Task: estimate the PBEsol result for VCr2 (Fd-3m) (on the lattice of NbCr2).
Answer: density of states within about 0.2 eV of the Fermi energy 1.484 states/eV per atom and largest single-site spin moment (m_max) 0.000 μB

Task: estimate the r2SCAN+rVV10 result for β-lithium beryllium silicate.
Answer: total magnetic moment per atom 0.00 Bohr magnetons per atom

Task: estimate the r2SCAN result for orthorhombic CuYO3 (Pnma).
Answer: energy above hull (E_hull) 31 meV/atom, cohesive energy of the solid 5.58 eV atom⁻¹ and density 5.92 g cm⁻³

Task: estimate the r2SCAN result for monoclinic RuAsPo (P2_1/c).
Answer: average atomic basin volume of ruthenium from Bader analysis 17.2 Å³, average atomic basin volume of arsenic from Bader analysis 19.5 Å³ and average atomic basin volume of polonium from Bader analysis 26.9 Å³

Task: estimate the HSE12s result for monoclinic BiLaO2Se(1 1 0) surface (P2_1/m) (10.3 Å thick film).
Answer: calculated minimum direct energy gap 2.838 eV

Task: estimate the r2SCAN result for rhombohedral Ni8Y3La (R3m).
Answer: Fermi-level DOS projected onto La 5d orbitals (per eV per La atom) 0.27, Fermi-level DOS projected onto La 4f orbitals (per eV per La atom) 0.048, Fermi-level DOS projected onto Y 4d orbitals (per eV per Y atom) 0.28 and Fermi-level DOS projected onto Ni 3d orbitals (per eV per Ni atom) 0.29

Task: estimate the r2SCAN result for monoclinic La4B4Cl5 (C2/m).
Answer: C11 32.6 GPa, C12 7.6 GPa, C13 22.7 GPa, C22 161 GPa, C23 17.4 GPa and C33 84.1 GPa

Q: What does r2SCAN give for MgAuF5 (P-1)?
A: The ΔH_f is -2.31 eV atom⁻¹.

Q: What does r2SCAN give for ErZn12 on 6H-SiC(000-1)?
A: The specific interfacial energy is 1.89 J/m^2.

Task: estimate the r2SCAN and HSE06 result for Cu2MnTiS4 (I-42m).
Answer: maximum longitudinal piezoelectric stress coefficient 0.10 C/m2, max. longitudinal piezo coefficient d 1.7 pC/N, max. piezo charge constant d (shear mode) 7.0 pC/N, hydrostatic charge coefficient d_h (absolute value) 0.0 pC/N, maximum longitudinal piezoelectric voltage coefficient 17.9 mV m/N and max. thickness-mode k² 0.1 %

Task: estimate the PBEsol result for trigonal Mo4Cr2Nb3 (P-3m1) (lattice fixed to that of Nb3W2Mo4).
Answer: C44 99.71 GPa, ν_VRH 0.313, polycrystalline longitudinal elastic wave velocity v_l 5.731 km/s, transverse acoustic velocity v_T in polycrystalline form 2.989 km/s and elastic Debye temperature θ_D 394.9 K

Task: estimate the r2SCAN result for orthorhombic Ga4YLa2 (Immm) (remark: metallic, and in good metals electrons carry most of the heat).
Answer: B/G 1.58, longitudinal speed of sound 4.14 km/s, speed of sound (transverse waves) 2.42 km/s, mean acoustic wave velocity 2.69 km/s, θ_Debye 273 K and amorphous limit of the lattice thermal conductivity 0.58 W/m-K

Task: estimate the r2SCAN+U result for triclinic V4Zn2O9 (P-1).
Answer: conduction-band effective mass at 14° to the b direction 3.3 m_0, m_e* at 19° from the (100) plane normal 11 m_0 and electron effective mass m_e* at 13° from c 18 m_0

Task: estimate the r2SCAN+rVV10 result for triclinic C13H15Cl4N3O2Sn (P-1).
Answer: electric field gradient (EFG) V_zz at tin nuclei 1.40 ×10²¹ V/m² and electric field gradient asymmetry η at the tin nucleus 0.13

Task: estimate the r2SCAN result for orthorhombic SnZnIrCa (Cmc2_1).
Answer: minimum Ir–Zn interatomic distance 2.62 Å, minimum Ir–Sn interatomic distance 2.68 Å and minimum Ca–Ir interatomic distance 2.93 Å

Task: estimate the PET-OMat-S (machine-learned potential) result for tetragonal ordered Mg0.5Hg0.5Se (P-4m2) (+1.2% isotropic strain within the (001) plane).
Answer: lowest Γ-point phonon frequency excluding acoustic modes (imaginary reported as negative) 40.49 1/cm, lattice thermal conductivity (κ_xx + κ_yy + κ_zz)/3 at room temperature 1.741 W/m-K, phonon thermal conductivity perpendicular to the c-axis at room temperature 2.023 W/m-K, lattice thermal conductivity in the c direction at room temperature 1.176 W/m-K and average κ_L at room temperature (isotopically pure) 1.764 W/m-K

Task: estimate the HSE06 result for La3BC3 (Cmcm).
Answer: calculated minimum direct band gap 0.23 eV, calculated band gap with SOC 0.23 eV and calculated min. direct gap (incl. SOC) 0.23 eV

Task: estimate the r2SCAN+U and HSE06 result for monoclinic NbCo2Sr3O9 (C2) (remark: signs depend on the cell's orientation).
Answer: e14 -1.59 C/m2, e16 -3.28 C/m2, e21 -0.13 C/m2, e22 -0.53 C/m2, e23 -0.09 C/m2 and e25 0.23 C/m2

Task: estimate the r2SCAN with HSE06 band edges result for W on Ge(110).
Answer: electron barrier height 0.488 eV and hole barrier height 0.165 eV
In experiments on W on Ge, the Schottky barrier for electrons is 0.48 eV (300 K, n-type).

Task: estimate the r2SCAN result for tetragonal InNi6Te2 (I4mm) (remark: metallic, and in good metals electrons carry most of the heat).
Answer: B/G 2.27, longitudinal speed of sound 4.63 km/s, speed of sound (transverse waves) 2.44 km/s, mean acoustic wave velocity 2.73 km/s, θ_Debye 329 K and amorphous limit of the lattice thermal conductivity 0.87 W/m-K

Q: What does r2SCAN give for rhombohedral Bi2Ni3S2 (R-3m)?
A: The colour parameter L* is 79, the CIELAB red-green coordinate a* is 0.00, the CIE 1976 b* coordinate is 0.00 and the C* (CIELAB color) is 0.00.

Q: What does HSE06 give for rhombohedral gallium oxide (R-3)?
A: The calculated E_gap is 4.61 eV.
Experiment gives Ga2O3 (C2/m) a band gap of 4.8 eV (approximate).

Q: What does r2SCAN give for orthorhombic Zn2OS (Pmmn)?
A: The atomic volume is 13.6 Å³ per atom.

Task: estimate the r2SCAN+rVV10 result for triclinic C6H6AgClN4O4 (P-1).
Answer: energy above hull (E_hull) 611 meV/atom, cohesive energy of the solid 4.36 eV atom⁻¹ and density 2.40 g cm⁻³